First-principles data

Calculations on Mo3Se4S2 (P3m1) with r²SCAN+rVV10 yield a calculated least direct gap slope with log volume of -1.28 eV and a hydrostatic bulk modulus of 35.0 GPa. With r²SCAN+rVV10, we obtain for Ba$_2$ZrSe$_2$S$_2$ (I4/mmm) a calculated least direct gap slope with log volume of 2.57 eV and a hydrostatic bulk modulus of 58.3 GPa. With DFT-r2SCAN, we obtain for NbMnCoAl (F$\bar{4}$3m) a calculated least direct gap slope with log volume of 0.64 eV and a hydrostatic bulk modulus of 217 GPa. With r²SCAN+U+rVV10, we obtain for Cs3MnBr5 (I4/mcm) a calculated least direct gap slope with log volume of -1.63 eV, a log moment slope with log volume of 0.00 and a hydrostatic bulk modulus of 13.9 GPa. Calculations on C10H12La2O16 (P21/c) with r²SCAN+rVV10 yield a calculated least direct gap slope with log volume of 1.02 eV and a hydrostatic bulk modulus of 40.5 GPa. With DFT-r2SCAN, we obtain for AuSr2N (R-3m, no. 166) a calculated least direct gap slope with log volume of 1.57 eV and a hydrostatic bulk modulus of 48.0 GPa. With DFT-r2SCAN, we obtain for Fr$_2$NaCoH$_6$ (P$\bar{3}$m1) a calculated least direct gap slope with log volume of -4.77 eV and a hydrostatic bulk modulus of 13.2 GPa.